DFT results

Within r2SCAN+rVV10, the Cu$_2$ZnSiTe$_4$(001) (I$\bar{4}$2m)/Al$_4$CO$_4$(010) (Cmc2$_1$) interface is found to have a W$_{sep}$ of 0.49 J/m^2, a minimum distance across the interface d$_{min}$ of 1.96 Å and a dipole-induced potential shift at the interface of 0.62 eV.

bilayer LiInI$_4$O$_{12}$ was studied in r2SCAN+rVV10, where its work of separation W$_{sep}$ equals 0.608 J/m^2, its tangential stiffness equals 42.0 GPa/nm and its vdW gap between facing atomic planes equals 1.264 Å.

the KI(110) (Fm$\bar{3}$m)/B$_6$As(10$\bar{1}$1) (R$\bar{3}$m) interface was studied in r2SCAN+rVV10, where its W$_{sep}$ equals 0.55 J/m^2, its minimum distance across the interface d$_{min}$ equals 2.29 Å and its dipole-induced potential shift at the interface equals -1.85 eV.

Within r2SCAN+rVV10, the AuSn$_4$(010) (Ccce)/PdTe(10$\bar{1}$1) (P6$_3$/mmc) interface is found to have a W$_{sep}$ of 1.27 J/m^2, a minimum distance across the interface d$_{min}$ of 2.70 Å and a contact potential difference V$_{CPD}$ of -0.76 eV.

Within r2SCAN+rVV10, the PtSi(101) (Pnma)/WC(10$\bar{1}$1) (P$\bar{6}$m2) interface is found to have a W$_{sep}$ of 3.44 J/m^2, a minimum distance across the interface d$_{min}$ of 2.06 Å and a contact potential difference V$_{CPD}$ of 0.911 eV.

Within r2SCAN+rVV10, TaN-ended tungsten carbide-structured TaN(10$\bar{1}$1) with a CoAl(110) overlayer is found to have a W$_{sep}$ of 3.32 J/m^2, a metal–substrate work of adhesion W$_a$ (not exceeding 2σ_metal) of 3.32 J/m^2, an angle of contact of 76.0 degrees and an equilibrium interfacial distance d$_0$ of 2.00 Å.

Within r2SCAN+rVV10, the Rh(111) (Fm$\bar{3}$m)/W(110) (Im$\bar{3}$m) interface, fit 2 is found to have a W$_{sep}$ of 5.95 J/m^2, a minimum distance across the interface d$_{min}$ of 2.44 Å and a contact potential difference V$_{CPD}$ of 0.295 eV.

Within r2SCAN+rVV10, the Si$_3$Ge(112) (P$\bar{4}$m2) [diamond structure (110)]/GdGaO$_3$(001) (Pnma) interface is found to have a W$_{sep}$ of 1.99 J/m^2, a minimum distance across the interface d$_{min}$ of 1.77 Å and a dipole-induced potential shift at the interface of 1.80 eV.

Pmmn Cu3Al(100) on Pbcn W2C(010) was studied in r2SCAN+rVV10, where its W$_{sep}$ equals 4.12 J/m^2, its minimum distance across the interface d$_{min}$ equals 2.00 Å and its contact potential difference V$_{CPD}$ equals 0.17 eV.

Within r2SCAN+rVV10, the SrS(100) (Fm$\bar{3}$m)/Ge(100) (Fd$\bar{3}$m) interface is found to have a W$_{sep}$ of 0.604 J/m^2, a minimum distance across the interface d$_{min}$ of 2.46 Å and a dipole-induced potential shift at the interface of -1.72 eV.

Within r2SCAN+rVV10, Fm-3m VN(100) on P4/nmm Bi2OS2(001) (remark: this method failed a lab check: work of separation) is found to have a W$_{sep}$ of 0.89 J/m^2.

P63/mmc AuSn(0001) on R-3m YOF(0001) was studied in r2SCAN+rVV10 (remark: this method failed a lab check: work of separation), where its W$_{sep}$ equals 0.355 J/m^2.

the Mg$_2$Si(110) (Fm$\bar{3}$m)/RbNdO$_2$(10$\bar{1}$4) (R$\bar{3}$m) interface was studied in r2SCAN+rVV10, where its W$_{sep}$ equals 0.839 J/m^2, its minimum distance across the interface d$_{min}$ equals 1.96 Å and its dipole-induced potential shift at the interface equals 2.74 eV.

the TiC(100) (Fm$\bar{3}$m)/PrOBr(001) (P4/nmm) interface was studied in r2SCAN+rVV10 (remark: this method failed a lab check: work of separation), where its W$_{sep}$ equals 0.30 J/m^2.

TaN-ended Ta$_2$N($\bar{1}$2$\bar{1}$1) with a Ba(110) overlayer was studied in r2SCAN+rVV10, where its W$_{sep}$ equals 1.62 J/m^2, its metal–substrate work of adhesion W$_a$ (not exceeding 2σ_metal) equals 0.80 J/m^2, its angle of contact equals 0 degrees and its equilibrium interfacial distance d$_0$ equals 2.83 Å.

the Nb$_5$Si$_3$(110) (I4/mcm)/ZrTe$_3$(001) (P2$_1$/m) interface was studied in r2SCAN+rVV10, where its W$_{sep}$ equals 2.03 J/m^2, its minimum distance across the interface d$_{min}$ equals 2.78 Å and its contact potential difference V$_{CPD}$ equals -0.984 eV.